{"formula": "ZrCoSbO6", "sg": "#102", "xc": "r²SCAN+U", "formation energy relative to the convex hull [meV atom⁻¹]": 79, "density [g/cm3]": 5.87, "E_form (SOC) [eV per atom]": -2.184}
{"formula": "Ag3NSeO3", "sg": "R3c", "xc": "derived from a search for surface states (r²SCAN)", "fraction of the bulk semilocal band gap retained at the surface [%]": 96}
{"formula": "InFe8Ti3", "sg": "#160", "xc": "r²SCAN", "In local moment [μB]": -0.08}
{"formula": "In3BiTe2", "sg": "#139", "xc": "PBEsol + SOC", "energy of the highest-frequency phonon mode [meV]": 16}
{"formula": "SnGa6Cu6", "sg": "#71", "xc": "r²SCAN", "ratio of absorption cross-section to particle volume for a small sphere suspended in water at wavelengths of 400 to 700 nm [μm²/μm³]": 8.2, "ratio of absorption cross-section to particle volume for a small sphere suspended in water at wavelengths of 700 to 1350 nm [μm²/μm³]": 2.0}
{"formula": "Pt2CuZn", "sg": "Cmmm", "xc": "r²SCAN", "bulk resistivity at room temperature [μΩ-cm]": 4.1}
{"formula": "BiSbAs2", "sg": "R3m", "case": "-0.5% uniaxial strain along [1-100]", "xc": "r²SCAN+D3(BJ)", "frequency of the lowest Γ-point optical mode (negative values denote imaginary frequencies) [cm⁻¹]": 45.62}
{"formula": "CuZrMg", "sg": "#189", "xc": "r²SCAN", "Zr quadrupolar coupling constant C_Q (absolute value) [MHz]": 21.6, "Zr NQR frequency ν_NQR (highest line) [MHz]": 6.46}